First-principles data

compound & space group & theory & powder d [pm/V] & largest d with pump and harmonic polarised alike [pm/V] & Miller ratio [pm/V] \\
\hline
CaSc2HfS6 & R3 & r²SCAN & 11.0 & 16.4 & 0.056 \\
BaYZn3GaO7 & P6_3mc, No. 186 & r²SCAN & 0.88 & 2.06 & 0.041 \\
CsCaCO$_3$F & P-62m & r²SCAN & 0.94 & 1.36 & 0.280 \\
alpha-eucryptite (AlLiSiO$_4$) & - & r²SCAN & 0.02 & 0.02 & 0.005 \\